First-principles data

formula  space group  method  result
tetragonal C1 La2 Pb2 Sc2  I4/mmm  HSE06 with spin-orbit coupling  Eg (HSE06+SOC) 0.00 eV; E_inv (HSE06, negative for inverted bands) -0.62 eV
cubic Ir1 Li3  Fm-3m  HSE06 with spin-orbit coupling  Eg (HSE06+SOC) 0.12 eV; topological bandgap Eg,topo (HSE06) 0.12 eV
monoclinic Bi1 Li2 S6 Ta3  C2/m  HSE06 with spin-orbit coupling  Eg (HSE06+SOC) 0.00 eV; E_inv (HSE06, negative for inverted bands) -0.25 eV; topological bandgap Eg,topo (HSE06) 0.00 eV
orthorhombic Au1 Po1 Tl1  Pmma  HSE06 with spin-orbit coupling  Eg (HSE06+SOC) 0.00 eV; E_inv (HSE06, negative for inverted bands) 0.75 eV; topological bandgap Eg,topo (HSE06) 0.00 eV
tetragonal As2 Ge1 Te4  I4/mmm  HSE06 with spin-orbit coupling  Eg (HSE06+SOC) 0.00 eV; topological bandgap Eg,topo (HSE06) 0.00 eV
hexagonal Ba1 Bi1 Na1  P63/mmc  HSE06 with spin-orbit coupling  Eg (HSE06+SOC) 0.30 eV; E_inv (HSE06, negative for inverted bands) -0.56 eV
rhombohedral Ag4 Bi2 Sr1  R-3m  HSE06 with spin-orbit coupling  Eg (HSE06+SOC) 0.00 eV
In2Sb2Te3Se2  R-3m  HSE06 with spin-orbit coupling  Eg (HSE06+SOC) 0.35 eV; E_inv (HSE06, negative for inverted bands) 0.35 eV; topological bandgap Eg,topo (HSE06) 0.00 eV